Calculated properties

[PBEsol] HfNbCN (P4/mmm, no. 123): bulk modulus K = 298 GPa
[LDA] Zn2SeTe (P-4m2), at 2 GPa: mean atomic volume = 23.8 A^3/atom
[rSCAN] wurtzite MgSe (P63mc): theoretical band gap = 3.30 eV [observed: MgSe (zinc blende, F-43m): band gap 4.05 eV (300 K)]
[r²SCAN] LaRhSi2B (I4mm): formation energy = -0.57 eV per atom
[an optimally tuned hybrid with spin-orbit coupling] Ag₃LiBr₄ (Pm3̄m, no. 221): theoretical band gap = 3.21 eV
[HSE06] Si₂O₉P₂ (P1̄, no. 2): theoretical band gap = 7.71 eV
[PBE] monoclinic NbInO₄: shear modulus = 59 GPa, Young modulus = 158 GPa
[r2SCAN+rVV10] TlK₂AsS₃ (P2₁3, no. 198): formation energy = -0.89 eV per atom
[PET-MAD-S 1.6 (machine-learned potential)] NbTiSi (P3m1, no. 156): lowest zone-centre optic mode frequency (negative when imaginary) = 189.3 cm-1
[r²SCAN] ZrVO₇P (R3̄, no. 148) (remark: without LO-TO splitting): highest Γ-point phonon frequency = 1228 cm-1
[r2SCAN with spin-orbit coupling] Tl3SbS3 (R3m): spin splitting at the bottom of the conduction band with the r2SCAN meta-GGA = 496 meV, VB-edge spin splitting Δv from r2SCAN = 0.000 meV, r2SCAN-calculated Rashba SOC parameter α of the VB edge = 0.02 eV Å, valley splitting Δv of the valence band edge at the r²SCAN level = 0.000 meV
[PBE] VBaCsSe₄ (P2₁/m, no. 11): density = 4.22 g/cc, cohesive energy Ec = 3.93 eV per atom
[HSE06] NbRhBa₂O₆ (Fm3̄m, no. 225): magnetic moment per atom = 0.00 Bohr magnetons per atom
[r2SCAN+rVV10] Ba(OH)₂·H₂O (Pmc2₁, no. 26): density = 3.79 g/cc, energy above the convex hull of competing phases = -3 meV/atom, cohesive energy Ec = 4.17 eV per atom [observed: Ba(OH)2(H2O) (phase not stated): density 3.743 g/cm³ (powder, relative density)]
[PBEsol] CdAs₂O₆ (P3̄1m, no. 162), uniaxially strained by +2.25% along [0001]: lowest zone-centre optic mode frequency (negative when imaginary) = 122.4 cm-1, lattice thermal conductivity at 300 K, averaged over x, y and z = 9.002 W m⁻¹ K⁻¹, phonon thermal conductivity κph in the plane normal to c at 300 K = 11.31 W m⁻¹ K⁻¹, average lattice thermal conductivity of the isotopically pure crystal at 300 K = 9.114 W m⁻¹ K⁻¹
[GW (G0W0 from PBE)] NaCu3O2 (R-3m), at 2.5 GPa: theoretical minimum direct band gap = 2.537 eV